Calculated properties

| formula | symmetry | system | functional | remark | result |
|---|---|---|---|---|---|
| Ti4ZnSi7 | I-4m2 | - | DFT-r2SCAN | metallic, and in good metals electrons carry most of the heat | bulk over shear modulus 1.25; longitudinal sound speed 7.97 km/s; transverse sound speed 4.96 km/s; mean sound speed 5.47 km/s; Debye temperature 670 K; minimum lattice thermal conductivity 1.7 W/(m K) |
| Y6Pd2Zn | Immm | - | DFT-r2SCAN | - | net moment 0.0 μB per atom |
| Y2AgGa3 | P3m1 | - | DFT-r2SCAN | - | resistivity times mean free path along worst axis 92.4 ×10⁻¹⁶ Ω m² |
| Cs2NaAlAs2 | Ibam | - | DFT-HSE06 | - | computed least direct gap 2.29 eV; computed band gap with spin-orbit coupling 2.08 eV |
| CuInW2O8 | C2/c | - | DFT-r2SCAN | - | nearest neighbours (W–O) 1.80 Å; nearest neighbours (Cu–O) 2.07 Å; nearest neighbours (In–O) 2.12 Å |
| Sc2NiPd | P4/mmm | - | DFT-r2SCAN | - | interband ε2 (0.5 eV) 28; interband ε2 (0.75 eV) 21; interband ε2 (1 eV) 15; interband ε2 (1.25 eV) 8.6; interband ε2 (1.5 eV) 5.8; interband ε2 (2 eV) 7.1 |
| beta-GaAlO3 | - | native gallium interstitial (Ga(i)) | DFT-HSE06 | - | transition level above valence band (+3/+1) 3.39 eV; transition level below conduction band (+3/+1) 1.80 eV |
| Pb5Bi2OSe | P4/mmm | lattice parameters set to Ba5Bi2OSe values | LAK | - | density of states within about 0.2 eV of the Fermi level 0.154 states/eV per atom |